{"formula": "triclinic TiTeSe2S2", "sg": "P-1, no. 2", "case": "(100) biaxial strain, ε = +2.4%", "xc": "optPBE-vdW", "strain-induced change in total energy [meV per atom]": 5.333, "average in-plane stress (σxx + σyy)/2 (tensile > 0) [GPa]": 1.463}
{"formula": "orthorhombic AlIn2Sb3", "sg": "Imm2, no. 44", "xc": "HSE06 hybrid DFT", "electronic density of states near the Fermi level (within about 0.4 eV) [states/eV per atom]": 0.286}
{"formula": "monoclinic Ba3In2Te6", "sg": "C2/c, no. 15", "xc": "r2SCAN+rVV10 shifted to the HSE06 gap", "computed absorption threshold measured from the band-gap energy [eV]": 0.28, "lowest photon energy with direct absorption coefficient α_dir ≥ 10 μm⁻¹ [eV]": 2.57, "coefficient of direct absorption for 589 nm light [per μm]": 0.00, "ideal PCE at 0.5 μm absorber thickness (direct transitions only) [%]": 13.5}
{"formula": "monoclinic Pt3InGa2", "sg": "P21/m, no. 11", "xc": "r2SCAN meta-GGA", "N(EF) [per eV per atom]": 0.24}
{"formula": "monoclinic Mg5Ir", "sg": "C2/m, no. 12", "xc": "r2SCAN meta-GGA", "ħω_p (intraband, unscreened) [eV]": 4.84, "minimum unscreened ħω_p over polarizations [eV]": 4.04, "lowest-energy plasmon [eV]": 11.43, "−ε1/ε2 at 633 nm": 0.57, "solar absorptance of an opaque sample [%]": 33, "visible transmittance T_vis at a film thickness of 10 nm [%]": 24}
{"formula": "trigonal W5AuBi", "sg": "P3m1, no. 156", "xc": "r2SCAN meta-GGA", "atomic volume [Å³ per atom]": 19}
{"formula": "monoclinic BaAu2In2", "sg": "C2/m, no. 12", "xc": "r2SCAN meta-GGA", "lightness in the CIE L*a*b* color space": 80, "a* (CIELAB colour)": 2, "b* (CIELAB color)": 3, "C* (CIELAB color)": 4}
{"formula": "HfFePtAl", "sg": "F-43m", "xc": "PBEsol+DMFT", "highest long-lived on-site d-electron moment in the paramagnetic (PM) phase [Bohr magnetons]": 1.179, "maximum short-time (τ = 0) d-shell moment [Bohr magnetons]": 1.932, "quasiparticle mass renormalization": 3.153}
{"formula": "TaPt4Zn3", "sg": "P4/mmm", "xc": "r2SCAN meta-GGA", "single-crystal elastic constant C11 [GPa]": 360, "single-crystal elastic constant C12 [GPa]": 113, "single-crystal elastic constant C13 [GPa]": 167, "single-crystal elastic constant C33 [GPa]": 263, "single-crystal elastic constant C44 [GPa]": 97.0, "single-crystal elastic constant C66 [GPa]": 61.7}
{"formula": "monoclinic AlTaO4", "sg": "C2/m, no. 12", "xc": "HSE06 hybrid DFT", "ε_inf": 3.50, "index of refraction": 1.87, "linear birefringence": 0.073, "reflectance in the transparent region below the gap": 0.092, "electronic part of the polarisability (αel) [Å³ per formula unit]": 7.65}
{"formula": "orthorhombic Ca3BiAs", "sg": "Pmmn, no. 59", "case": "CB electrons", "xc": "HSE06 + spin-orbit coupling", "Seebeck coefficient (1e+18 cm⁻³ doping, 600 K) [μV/K]": -624, "Seebeck coefficient (1e+19 cm⁻³ doping, 600 K) [μV/K]": -429, "Seebeck coefficient (1e+20 cm⁻³ doping, 600 K) [μV/K]": -247, "Seebeck coefficient (1e+21 cm⁻³ doping, 600 K) [μV/K]": -92}
{"formula": "Ag2MgTiSe4", "sg": "I-4", "case": "(001) surface, ending in half a plane of AgMg over 2 Se, from the bulk band edges", "xc": "HSE06 hybrid DFT", "surface electron affinity [eV]": 4.9}